DFT (r2SCAN) run on Sr3HfZr2O9 in P4/mmm finished: unit cell volume (Z = 1) = 212.2 Å³
PET-MAD-S 1.6 (machine-learned potential) run on RuNbN2 in P4/mmm finished: unit cell volume = 41.06 Å³, number of atoms in the cell = 4, volume per atom = 10.27 Å³
Stillinger-Weber (force field) run on CdHg4S5 in R3m finished: unit cell volume (hexagonal axes, 30 atoms) = 752.2 Å³
PET-OMAD-S (machine-learned potential) run on Sr2Ag in I4/mmm finished: unit cell volume (6 atoms) = 215.7 Å³
DFT (r2SCAN) run on TiRh4 in I4/m finished: unit cell volume (10 atoms) = 139.8 Å³
AM05 run on LuInOSe2 in P4/nmm finished: unit cell volume (10 atoms) = 203.8 Å³
DFT-LDA run on B2 CoAl in Pm-3m finished: unit cell volume (2 atoms) = 21.67 Å³
SOGGA run on Cd5ZnSe4Te2 in P3m1 finished: unit cell volume = 346.0 Å³, number of formula units Z = 1